Simulation summary

| crystal | symmetry | system | method | remark | result |
|---|---|---|---|---|---|
| PdTaF6 | C2/m | - | r²SCAN+rVV10 | - | electron effective mass 49.00 m_e |
| YTaN2 | P63/mmc | lanthanum substitutional on yttrium (La_Y), 1 in every 8 substituted | DFT (r2SCAN) | - | near-Fermi-level density of states (DOS, window half-width ≈ 0.4 eV) 0.048 states/eV per atom |
| PrRuO3 | Pnma | - | DFT (r2SCAN) | - | C11 296 GPa; C12 160 GPa; C13 181 GPa; C22 331 GPa; C23 133 GPa; C33 231 GPa |
| (HBr)2(HI) | Cmc21 | - | r²SCAN+rVV10 shifted to the HSE06 gap | - | E_onset (direct absorption, α = 1/μm) 4.77 eV; theoretical onset–gap separation (E_onset − E_gap) 0.15 eV; E_onset (direct absorption, α = 10/μm) 4.92 eV; direct absorption coefficient at 589 nm 0.00 per μm; η_max of an ideal 0.5 μm thick solar cell (direct transitions only) 0.0 % |
| Cu2HgSiSe2Te2 | Fmm2 | - | DFT (r2SCAN) | - | a-axis lattice constant 8.436 Å; lattice parameter b 8.490 Å; c-axis lattice parameter 11.29 Å; theoretical density 6.314 g/cm3; avg. NN distance rNN 2.460 Å |
| Nb2Ru (11-20) | P-3m1 | terminated by Nb2Ru over Nb2Ru | DFT (r2SCAN) | - | work function φ 4.39 eV |
| MgPd2Al5 | Immm | - | DFT (r2SCAN) | - | average volume per atom 17.1 A^3/atom |
| hexagonal Co2Ge | P63/mmc | (0001) surface, another cut | DFT (r2SCAN) | perhaps lowered by a distortion | E_surf 1.18 J/m^2 |
| Ba2RhZn | P63/mmc | - | r²SCAN+rVV10 | - | cohesion energy 3.31 eV per atom; theoretical density 5.09 g/cm3 |
| LaBrClI | P-1 | superlattice, 2/2 stacking | DFT (PBEsol) | - | average volume per atom 30.8 A^3/atom |
| SrZnCo(PO4)2 | P-1 | - | r²SCAN+U | - | E(VB) − E(VB−1) in the spin channel of the valence-band maximum 0.07 eV |
| anti-Ruddlesden-Popper Ca4Sb2O | I4/mmm | neutral O vacancy, O-rich | r²SCAN+rVV10 | - | formation energy before relaxation 6.98 eV; ΔM_net 0.0 Bohr magnetons |
| SrSnS3 | C2/m | - | SevenNet-l3i5 (machine-learned potential) | - | frequency of the lowest Γ-point optical mode (negative values denote imaginary frequencies) -54.72 cm⁻¹ |
| Ca3SiO(100) (Pnma) covered by InGaP2(100) (P-4m2) [zincblende (110)] | - | - | r²SCAN+rVV10 | - | work of separation per unit area 1.49 J/m^2; smallest cross-interface atomic separation 2.50 Å |
| K2CoSe2 | Ibam | - | r²SCAN+rVV10 and HSE06 | - | frequency ω of the strongest infrared-active mode 212 cm⁻¹; intensity of the strongest IR band 226 km/mol; infrared intensity sum 579 km/mol; ωLO,max 252 cm⁻¹ |
| BiScO4 | Cmmm | interstitial O | r²SCAN with HSE06 band edges | - | (2+/+) defect level below the bottom of the conduction band 1.68 eV; (+/0) defect level above the top of the valence band 0.93 eV; (+/0) defect level below the bottom of the conduction band 0.82 eV |
| BaAg2ZrF8 | P2/m | - | DFT (r2SCAN) | - | density-of-states mass of conduction electrons 0.62 m_e; conduction-band effective DOS at 300 K 1.2e+19 cm^-3; energy offset of the second conduction band from the first 1.19 eV; effective mass (holes) 7.7 m_e; density-of-states mass md* for holes 13 m_e; effective density of states at the valence band edge at 300 K 1.2e+21 cm^-3 |
| RbGaCr2O8 (001) | C2/m | terminated by half a plane of Rb over O, from the bulk band edges | hybrid DFT (HSE06) | - | surface electron affinity (EA) 2.56 eV |
| SrZrPd2 | P4/mmm | - | PET-OMAD-S (machine-learned potential) | - | frequency of the lowest Γ-point optical mode (negative values denote imaginary frequencies) 67.06 cm⁻¹ |
| Sc2NiIr5B2 | P4/mbm | - | DFT (r2SCAN) | - | 3d-projected local density of states at the Fermi level per eV per scandium atom 0.23; 3d-projected local density of states at the Fermi level per eV per nickel atom 0.86; 5d-projected local density of states at the Fermi level per eV per iridium atom 0.25; 2p-projected local density of states at the Fermi level per eV per boron atom 0.083 |
| Na4BaAs2 | R-3m | - | GW (G0W0 from PBEsol) | - | theoretical bandgap 1.21 eV |
| Sr2CuIn3 | Cm | - | DFT (r2SCAN) | - | near-Fermi-level density of states (DOS, window half-width ≈ 0.2 eV) 0.523 states/eV per atom; isotropically averaged Drude plasma energy 3.440 eV; ρ × λ (directional average) 21.00 10⁻¹⁶ Ω m² |
| CaLa3Mg5 | P-6m2 | - | DFT (r2SCAN) | the magnetic order is undecided | maximum on-site magnetic moment 0.47 Bohr magnetons; magnetisation μ0M 0.02 T; Fermi-level spin polarization magnitude 3 %; energy of the lowest non-ferromagnetic order relative to the ferromagnetic state 0.0 meV per magnetic atom |
| Hf2NiAl3 | P63/mmc | - | DFT (r2SCAN) | - | L* 77; colour parameter a* -2; colour coordinate b* 2; chroma (C*ab) 3 |